{"compound": "FeCoNi2", "space_group": "I4/mmm", "method": "r2SCAN", "bare intraband plasma frequency ħω_p [eV]": 6.62, "unscreened plasma energy (minimum over polarisation directions) [eV]": 6.49, "lowest bulk plasmon energy [eV]": 11.71, "negative of the ratio of the real to the imaginary part of the permittivity at 633 nm": 0.14, "solar-weighted absorptance of an optically thick sample [%]": 34, "luminous transmittance of a 10 nm thick film [%]": 15}
{"compound": "Rh3MgB2", "space_group": "P6/mmm", "method": "r2SCAN", "bare intraband plasma frequency ħω_p [eV]": 4.43, "unscreened plasma energy (minimum over polarisation directions) [eV]": 4.12, "lowest bulk plasmon energy [eV]": 7.27, "negative of the ratio of the real to the imaginary part of the permittivity at 633 nm": 0.04, "solar-weighted absorptance of an optically thick sample [%]": 47, "luminous transmittance of a 10 nm thick film [%]": 29}
{"compound": "In5SnBi", "space_group": "P4/mmm", "method": "r2SCAN", "bare intraband plasma frequency ħω_p [eV]": 7.24, "unscreened plasma energy (minimum over polarisation directions) [eV]": 7.11, "lowest bulk plasmon energy [eV]": 11.43, "negative of the ratio of the real to the imaginary part of the permittivity at 633 nm": 1.6, "solar-weighted absorptance of an optically thick sample [%]": 16, "luminous transmittance of a 10 nm thick film [%]": 16}
{"compound": "In2Pd8P", "space_group": "P4/mmm", "method": "r2SCAN", "bare intraband plasma frequency ħω_p [eV]": 3.74, "unscreened plasma energy (minimum over polarisation directions) [eV]": 2.82, "negative of the ratio of the real to the imaginary part of the permittivity at 633 nm": 0.43, "solar-weighted absorptance of an optically thick sample [%]": 36, "luminous transmittance of a 10 nm thick film [%]": 21, "width of the hyperbolic frequency range [eV]": 0.00}
{"compound": "Ni3Sc2Si5", "space_group": "Cmc21", "method": "r2SCAN", "bare intraband plasma frequency ħω_p [eV]": 1.98, "unscreened plasma energy (minimum over polarisation directions) [eV]": 0.85, "lowest bulk plasmon energy [eV]": 18.55, "solar-weighted absorptance of an optically thick sample [%]": 46, "luminous transmittance of a 10 nm thick film [%]": 17, "width of the hyperbolic frequency range [eV]": 0.00}
{"compound": "GaIrSc", "space_group": "P-62m", "method": "r2SCAN", "bare intraband plasma frequency ħω_p [eV]": 3.47, "unscreened plasma energy (minimum over polarisation directions) [eV]": 2.74, "lowest bulk plasmon energy [eV]": 16.36, "negative of the ratio of the real to the imaginary part of the permittivity at 633 nm": 0.17, "solar-weighted absorptance of an optically thick sample [%]": 41, "luminous transmittance of a 10 nm thick film [%]": 33}
{"compound": "CrB-type CaSi", "space_group": "Cmcm", "method": "r2SCAN", "bare intraband plasma frequency ħω_p [eV]": 2.70, "unscreened plasma energy (minimum over polarisation directions) [eV]": 1.91, "lowest bulk plasmon energy [eV]": 13.04, "solar-weighted absorptance of an optically thick sample [%]": 63, "luminous transmittance of a 10 nm thick film [%]": 33, "width of the hyperbolic frequency range [eV]": 0.00}
{"compound": "Zn4Mg8Sr", "space_group": "I4/mmm", "method": "r2SCAN", "bare intraband plasma frequency ħω_p [eV]": 5.13, "unscreened plasma energy (minimum over polarisation directions) [eV]": 4.63, "lowest bulk plasmon energy [eV]": 11.29, "negative of the ratio of the real to the imaginary part of the permittivity at 633 nm": 1.3, "solar-weighted absorptance of an optically thick sample [%]": 20, "luminous transmittance of a 10 nm thick film [%]": 20}